First-principles data

- MoOCl$_{4}$ in I4, No. 79: DD-RSH-CAM calculated smallest direct gap 2.944 eV
- Ga4PBi3 in R3m: PBEsol lowest optical phonon at the zone centre (negative if imaginary) 26.18 cm⁻¹